DFT results

MgInAlS4 (space group #82); r2SCAN+D4; cell volume V (Z = 2) 331.8 Å³
Ca3SiO4Br2 (space group #2); r²SCAN; cell volume V 359.4 Å³; number of atoms in the cell 20
CaLaMgTaO6 (space group #7); r²SCAN; cell volume V (20 atoms) 246.6 Å³
MnIr3 (space group #194); GGA-PBEsol (remark: not the ground state); cell volume V 106.7 Å³; number of formula units Z 2
PbTa2O2F8 (space group #2); rev-vdW-DF2; cell volume V (13 atoms) 211.5 Å³; volume per atom 16.27 Å³
GdAg24InAl6F48 (space group #2); r²SCAN; cell volume V 1078 Å³; number of formula units Z 1
rock-salt LaS (space group Fm-3m); MACE-MPA-0 (machine-learned potential); cell volume V (Z = 4) 203.0 Å³
YFe5B2 (space group P4/mmm); r²SCAN; cell volume V (8 atoms) 100.9 Å³; volume per atom 12.61 Å³
Ag3SbO4 (space group #218); TM; cell volume V (16 atoms) 242.3 Å³
CoAuZn6 (space group P4/mmm); r²SCAN; cell volume V (8 atoms) 110.5 Å³
calcite-type ScBO3; DFT-LDA; cell volume V (hexagonal axes, 30 atoms) 289.9 Å³
Ge3Hf2SnO9 (space group #156); MACE-MPA-0 (machine-learned potential); cell volume V 216.2 Å³; number of formula units Z 1
SrLa2HfO6 (space group #146); MACE-MPA-0 (machine-learned potential); cell volume V (hexagonal axes) 488.2 Å³; number of formula units Z 3
C6H2F4 (space group #14); HSE06+D3(BJ); cell volume V (Z = 2) 281.4 Å³
Ti2Cu (space group #140); r2SCAN+rVV10; cell volume V 184.3 Å³; number of formula units Z 4; volume per atom 15.36 Å³
MnFe2 (space group #65); GGA-PBE; cell volume V (12 atoms) 134.4 Å³; volume per atom 11.20 Å³
LuSeBr (space group Pmmn); r2SCAN+D4; cell volume V (Z = 2) 177.7 Å³; volume per atom 29.62 Å³
beta-AgI (space group P63mc); GFN1-xTB (tight binding); cell volume V (4 atoms) 143.9 Å³
Lu4Ni3Si2PI (space group #187); r²SCAN; cell volume V 209.4 Å³; number of formula units Z 1; volume per atom 19.04 Å³
WCr7N8 (space group P3m1); GGA-PBEsol; cell volume V 131.0 Å³; number of atoms in the cell 16
In2GaAsSb2 (space group #156); r2SCAN+rVV10; cell volume V (Z = 1) 182.7 Å³
ordered Cd0.75Hg0.25S (space group #8); PET-OMAD-S (machine-learned potential); cell volume V (16 atoms) 398.2 Å³
CoCuAl2 (space group #123); DFT-LDA; cell volume V (4 atoms) 46.70 Å³
La3Pd4Cd4 (space group #71); GGA-PBEsol; cell volume V (Z = 2) 491.0 Å³
Li2In (space group #63); GGA-PBEsol; cell volume V 216.6 Å³; number of atoms in the cell 12
Zn3Te2Cl2 (space group #199); GGA-PBEsol; cell volume V (Z = 4) 707.0 Å³
Cs2AgInCl6 double perovskite; GGA-PBE; cell volume V (Z = 4) 1219 Å³
TiCrSb2 (space group #164); PET-OMat-S (machine-learned potential); cell volume V 85.13 Å³; number of formula units Z 1; volume per atom 21.28 Å³
Pb3S2Te (space group #71); r²SCAN; cell volume V 353.0 Å³; number of formula units Z 2
Tl2HfCl2F4 (space group C2/m); r2SCAN+rVV10; cell volume V (18 atoms) 374.4 Å³
SrCaSn (space group #216); HSE; cell volume V (Z = 4) 471.1 Å³
strontianite (SrCO3); r²SCAN; cell volume V 258.2 Å³; number of formula units Z 4